{"formula": "Zn4SeS3", "sg": "I-42m", "xc": "r2SCAN+rVV10", "cell volume (16 atoms) [Å³]": 321.4}
{"formula": "RbScS2", "sg": "R-3m", "xc": "r2SCAN+D3(BJ)-ATM", "cell volume (hexagonal axes, 12 atoms) [Å³]": 288.0}
{"formula": "Cs2MgSiTe4", "sg": "I-42m", "xc": "rMS-RPBEl", "cell volume [Å³]": 681.8, "number of formula units Z": 2}
{"formula": "Ba2ZrTe4", "sg": "I4/mmm", "xc": "MACE-MPA-0 (machine-learned potential)", "cell volume [Å³]": 546.0, "number of formula units Z": 2}
{"formula": "FeVO4", "sg": "Cmmm", "xc": "DFT-LDA", "cell volume [Å³]": 106.5, "number of formula units Z": 2}
{"formula": "SrZnO2", "sg": "Pnma", "xc": "GGA-PBEsol", "cell volume [Å³]": 216.1, "number of formula units Z": 4}
{"formula": "Ba3In2O5Cl2", "sg": "I4/mmm", "xc": "r²SCAN", "cell volume [Å³]": 454.8, "number of formula units Z": 2}
{"formula": "Y2CoIr3", "sg": "R-3m", "xc": "r²SCAN", "cell volume (hexagonal axes) [Å³]": 310.7, "number of atoms in the cell": 18}